First-principles data

We ran r2SCAN on the (010) Ag<sub>2</sub>AuGe<sub>2</sub>Si<sub>3</sub>P<sub>6</sub> surface [Cm, monoclinic] and found that its surface energy is 1.00 J/m². When the (110) Li<sub>5</sub>NbO<sub>5</sub> surface [C2/m, monoclinic] (outermost layer half a layer of O, subsurface 2 Li) is calculated with r2SCAN, the surface energy is 0.78 J/m².